DFT results

Calculations on CaAl2Si2 (P-3m1) with DFT (r2SCAN) yield a cell volume of 105.2 Å³, a number of formula units Z of 1 and a volume per atom of 21.04 Å³.